Valence-band holes in Y4C3 [I-43d] was studied in HSE06+SOC, where its S (600 K, doping 1e+18 cm⁻³) equals 530 μV/K, its S (600 K, doping 1e+19 cm⁻³) equals 334 μV/K, its S (600 K, doping 1e+20 cm⁻³) equals 155 μV/K and its S (600 K, doping 1e+21 cm⁻³) equals 45 μV/K.